{"formula": "In2ScYN4", "sg": "Pmm2, orthorhombic", "xc": "r2SCAN", "unit cell volume (Z = 1) [Å³]": 103.1, "volume per atom [Å³]": 12.89}
{"formula": "WTiO5", "sg": "Pmn2_1, orthorhombic", "xc": "r2SCAN", "unit cell volume [Å³]": 184.2, "number of formula units Z": 2}
{"formula": "ReO3Cl", "sg": "Immm, orthorhombic", "xc": "r2SCAN+rVV10", "unit cell volume [Å³]": 350.0, "number of formula units Z": 4}
{"formula": "Al3V2Nb", "sg": "C2/m, monoclinic", "xc": "HSE06", "unit cell volume (12 atoms) [Å³]": 178.4}
{"formula": "Mo2TaTi", "sg": "Cmcm, orthorhombic", "xc": "PBEsol", "unit cell volume [Å³]": 253.5, "number of formula units Z": 4}
{"formula": "cubic BAs", "sg": "F-43m", "xc": "MS2", "unit cell volume [Å³]": 107.4, "number of atoms in the cell": 8}
{"formula": "zinc blende ZnSe", "xc": "PBEsol", "unit cell volume [Å³]": 179.5, "number of atoms in the cell": 8}
{"formula": "BiPbLi", "sg": "P4/nmm, tetragonal", "xc": "PBEsol", "unit cell volume [Å³]": 157.9, "number of atoms in the cell": 6}
{"formula": "ScPtCuIn", "sg": "F-43m", "xc": "HSE06", "unit cell volume [Å³]": 273.3, "number of formula units Z": 4}
{"formula": "GaCuAgSc", "sg": "F-43m, cubic", "xc": "PET-MAD-S 1.6 (machine-learned potential)", "unit cell volume [Å³]": 257.3, "number of formula units Z": 4}
{"formula": "InZn2OF5", "sg": "Pmn2_1, orthorhombic", "xc": "r2SCAN+rVV10", "unit cell volume (18 atoms) [Å³]": 218.7, "volume per atom [Å³]": 12.15}
{"formula": "NbVO5", "sg": "P2/m, monoclinic", "xc": "PBEsol", "unit cell volume (14 atoms) [Å³]": 216.9}
{"formula": "MoNiF6", "sg": "R-3, rhombohedral", "xc": "HSE06", "unit cell volume (hexagonal axes, Z = 3) [Å³]": 326.7}
{"formula": "FeCo3", "sg": "Pm-3m", "xc": "r2SCAN", "unit cell volume (Z = 1) [Å³]": 44.22, "volume per atom [Å³]": 11.05}
{"formula": "K3RbGe2I8", "sg": "Amm2", "xc": "r2SCAN", "unit cell volume [Å³]": 1231, "number of atoms in the cell": 28}
{"formula": "ZnFe4Zr", "sg": "F-43m, cubic", "xc": "r2SCAN", "unit cell volume [Å³]": 330.2, "number of atoms in the cell": 24}